PBEsol run on LiMgAs in F-43m finished: lowest zone-center optical phonon frequency (negative if imaginary) = 248.0 cm-1, isotropic average of the lattice thermal conductivity tensor at 300 K = 9.952 W m-1 K-1, average lattice thermal conductivity of the isotopically pure crystal at 300 K = 10.13 W m-1 K-1
PBE run on LiRhO2 in R-3m finished: lowest zone-center optical phonon frequency (negative if imaginary) = -181.9 cm-1
PBEsol run on NiAs-type MgS in P6₃/mmc finished: lowest zone-center optical phonon frequency (negative if imaginary) = 173.3 cm-1
PBEsol run on Al3PSb2 in I-4m2, +2.25% shear strain between [001] and [100] finished: lowest zone-center optical phonon frequency (negative if imaginary) = 57.99 cm-1, isotropic average of the lattice thermal conductivity tensor at 300 K = 21.07 W m-1 K-1, in-plane (⊥ c) lattice thermal conductivity at 300 K = 24.02 W m-1 K-1, average lattice thermal conductivity of the isotopically pure crystal at 300 K = 21.36 W m-1 K-1
MACE-MPA-0 (machine-learned potential) run on cubic V₃Co in Pm-3n finished: lowest zone-center optical phonon frequency (negative if imaginary) = 73.37 cm-1
PBEsol run on rhombohedral KNbO3 in R3m, -1.5% biaxial strain in the (0001) plane finished: lowest zone-center optical phonon frequency (negative if imaginary) = 174.9 cm-1, isotropic average of the lattice thermal conductivity tensor at 300 K = 8.806 W m-1 K-1, in-plane (⊥ c) lattice thermal conductivity at 300 K = 8.762 W m-1 K-1, c-axis κ_lat at 300 K = 8.893 W m-1 K-1, average lattice thermal conductivity of the isotopically pure crystal at 300 K = 8.857 W m-1 K-1; vs lab value: unstrained KNbO3 (orthorhombic, Amm2): thermal conductivity = 4 W/(m K)
PBEsol run on rocksalt PbSe, +3% [001] uniaxial strain finished: lowest zone-center optical phonon frequency (negative if imaginary) = -31.39 cm-1
PBEsol run on tetragonal HfTaC₂ in P4/mmm finished: lowest zone-center optical phonon frequency (negative if imaginary) = 163.5 cm-1, ρph(300 K) in the ab plane = 16.57 μΩ-cm, e-ph resistivity at 300 K (I ∥ c) = 12.48 μΩ-cm, λ = 0.553, mean free path of electrons at 300 K = 6.988 nm
PET-OMAD-S (machine-learned potential) run on trigonal NbRu₃Al₂ in P-3m1 finished: lowest zone-center optical phonon frequency (negative if imaginary) = 174.7 cm-1
LDA run on LiAlSi in F-43m, +2% biaxial strain in the (110) plane finished: lowest zone-center optical phonon frequency (negative if imaginary) = 344.3 cm-1
SevenNet-0+D3(BJ) (machine-learned potential) run on tetragonal BaTiO₃ in P4mm, -1.2% [001] uniaxial strain finished: lowest zone-center optical phonon frequency (negative if imaginary) = -127.5 cm-1
MACE-MPA-0+D3(BJ) (machine-learned potential) run on rhombohedral InAlO₃ in R32 finished: lowest zone-center optical phonon frequency (negative if imaginary) = 150.7 cm-1